Computed values

trigonal MgZn2O3 (magnesium zinc oxide) (P3m1), +3% equibiaxial strain in (0001), other strain components zero by DFT (PBEsol) → energy relative to the unstrained cell 19.70 meV/atom, mean in-plane stress, positive in tension 8.606 GPa
hexagonal gadolinia (P-3m1) by r2SCAN meta-GGA → electron density of states mass 3.3 m_e, effective density of conduction states at 300 K 1.5e+20 per cm³, distance to the next conduction band of its spin 0.21 eV, hole mass 1.9 m_e, hole density of states mass 2.1 m_e, effective density of valence states at 300 K 7.5e+19 per cm³
monoclinic Na3Sb3O6(AsO4)2 (P2_1/c) by r2SCAN meta-GGA → energy above hull 0.0 meV/atom, cohesive energy 4.21 eV/atom, density 4.76 g/cm³, formation energy with spin-orbit coupling -1.646 eV/atom
trigonal BaSc2S3 (barium scandium sulfide) (P-3m1) by r2SCAN meta-GGA → permittivity at 633 nm (ε1) -1.6, permittivity at 633 nm (ε2) 1.7
monoclinic AgBiGe2S6 (C2/c) by r²SCAN shifted to the HSE06 gap → computed onset above band gap 0.25 eV, onset of direct absorption at 10 per μm 2.55 eV, direct absorption at 589 nm 0.42 per μm, efficiency of an ideal solar cell 0.5 μm thick by direct absorption 17.7 %
rhombohedral Sr3DyRhO6 (strontium dysprosium rhodium oxide) (R-3c), absolute temperature 300 K by r2SCAN meta-GGA → lattice thermal conductivity 5.3 W/(m K), isotopically pure lattice thermal conductivity 5.4 W/(m K), lattice thermal conductivity in 100 nm grains 3.8 W/(m K), lattice thermal diffusivity 2.2 mm²/s, isochoric heat capacity 2.43 MJ/(m³ K), heat capacity weighted anharmonic linewidth percent of frequency 1.7
hexagonal Mg-Fe-Bi compound Mg14FeBi (P-6m2) by r2SCAN meta-GGA → mean Bader basin volume (Mg) 14.1 Å³, mean Bader basin volume (Fe) 54.4 Å³, mean Bader basin volume (Bi) 51.4 Å³
La2ZnMnO6 (C2/m) by r²SCAN+U → hole mass (along b) 0.85 m_e, hole mass (at 2° from c) 1.2 m_e, hole mass (at 2° from the normal to the bc plane) 6.9 m_e